Calculated properties

BaLaNiRuO6 in I-4 / hybrid DFT (HSE06) / computed Eg^dir 2.58 eV
TiWS2Te2 in P-6m2 / rVV10 / largest atomic spin magnetic moment 0.177 μ_B
C13H18BrNO in P21, #4 / r2SCAN+rVV10 shifted to the HSE06 gap / E_onset (direct absorption, α = 1/μm) 5.10 eV / computed blueshift of the absorption onset from the bandgap 0.04 eV / E_onset (direct absorption, α = 10/μm) 5.19 eV / absorption coefficient at 589 nm from direct transitions 0.00 per μm / limiting efficiency of a 0.5-micrometre-thick solar cell based on the direct absorption spectrum 0.0 %
RbTl5Br6 in C2/m, #12 / r2SCAN+rVV10 / effective mass of electrons 0.43 m0
Na5VCl8 in Cmmm / r2SCAN+U+rVV10 / average spin moment per V atom including induced moments 2 μ_B
Sc10Sn3Sb3 in P31m, Al substituting for Sb, 1 in 9 / PET-OMat-S (machine-learned potential) / substitution energy E_sub 1.21 eV
ordered Sr0.8Ca0.2O (3 1 0) surface in I4/m, #87, outermost layer Sr4CaO5, subsurface Sr4CaO5 / DFT (r2SCAN) / Δz of surface O (positive away from the slab center) -0.08 Å / Δz of surface Sr (positive away from the slab center) 0.00 Å / Δz of surface Ca (positive away from the slab center) -0.15 Å
ordered Sc0.625Ga0.375N in P4mm, #99, lattice fixed to that of Sc5Al3N8 / DD-RSH-CAM / computed direct band gap 1.640 eV
Ca3SiO in Pnma, #62 / HSE06+SOC / intrinsic S at 600 K 43 μV/K / intrinsic S at 900 K 57 μV/K
8H-silicon carbide in P63mc, #186 / DFT (r2SCAN) / heat capacity per unit mass at 300 K 0.671 J g⁻¹ K⁻¹
V2In in I4/mmm, #139 / DFT (r2SCAN) / c33 216.3 GPa / c44 111.1 GPa / Poisson's ratio νH in the Hill approximation 0.241 / polycrystalline longitudinal sound velocity 5.924 km s⁻¹ / polycrystalline shear wave velocity 3.458 km s⁻¹ / Debye temperature derived from elastic moduli 454.5 K
rhombohedral LaCuO2(01-12)/cubic BaO(100) interface / r2SCAN+rVV10 / interfacial work of separation 0.853 J m-2 / minimum interfacial distance 2.55 Å / interface dipole (ID) 1.59 eV
Sr3Ga2O6 (0 0 1) surface in I4/mmm, #139, outermost layer O, subsurface Sr / DFT (r2SCAN) / computed surface bandgap Eg 1.78 eV
ordered BaSr1.5Ca0.5MgSi2O8 in P3m1, #156 / r2SCAN shifted to the HSE06 gap / refractive index in the long-wavelength limit 1.75 / electronic part of the relative permittivity (εel) 3.05 / optical constant n at 589 nm 1.76 / long-wavelength refractive-index anisotropy 0.036 / birefringence (λ = 589 nm) 0.037 / Abbe number 60
Sr2Co3Ge in R-3m, #166 / MACE-MPA-0 (machine-learned potential) / Voigt–Reuss–Hill shear modulus 28.55 GPa / E_VRH 75.83 GPa / c11 132.4 GPa / c12 59.02 GPa / c13 52.28 GPa / c33 86.95 GPa
praseodymium diarsenide in P21/c, #14 / GW (G₀W₀@HSE06) (remark: 4f levels left out) / computed electronic band gap 0.45 eV
MgTiIrGa in F-43m / DFT (r2SCAN) / energy above the convex hull 18 meV atom⁻¹ / cohesive energy per atom 4.72 eV/atom / D_calc 9.30 g/cm3 / SOC-corrected formation energy -0.630 eV/atom
Y5ZnSi2 in I4/mcm, #140 / DFT (r2SCAN) / electric field gradient (EFG) Vzz at zinc nuclei -0.68 ×10²¹ V/m² / zinc electric field gradient (EFG) asymmetry parameter 0.00 / Zn NQCC (absolute value) 2.02 MHz / highest zero-field quadrupole resonance frequency of the Zn nuclei 0.605 MHz / electric field gradient (EFG) Vzz at silicon nuclei 2.71 ×10²¹ V/m² / silicon electric field gradient (EFG) asymmetry parameter 0.43
BiCu3Mn4O12 in Im-3, #204 / r2SCAN+U / N(EF) with SOC 0.16 per eV per atom
BeAl2SiO6 in P-1 / r2SCAN+rVV10 / net magnetization 0.00 Bohr magnetons per atom
hexagonal Nb4AlC3(0001)/trigonal Ti2O(0001) interface / r2SCAN+rVV10 / interfacial work of separation 4.57 J m-2 / minimum interfacial distance 2.70 Å / contact potential difference Φ(Nb4AlC3) − Φ(Ti2O) -0.09 eV
Sc2HfZn3 in P4/mmm, #123 / DFT (r2SCAN) / electric field gradient (EFG) Vzz at scandium nuclei -0.81 ×10²¹ V/m² / scandium electric field gradient (EFG) asymmetry parameter 0.00 / Sc NQCC (absolute value) 4.30 MHz / highest zero-field quadrupole resonance frequency of the Sc nuclei 0.922 MHz / electric field gradient (EFG) Vzz at hafnium nuclei 7.17 ×10²¹ V/m² / hafnium electric field gradient (EFG) asymmetry parameter 0.00
Pd3PtPb4 in Pm, on the lattice of Pd3PtSn4 / DFT (LDA) / near-Fermi-level density of states (DOS, window half-width ≈ 0.2 eV) 0.301 states/eV per atom
Zr4ZnSb in P4/mcc, #124 / DFT (r2SCAN) / E_f -0.42 eV/atom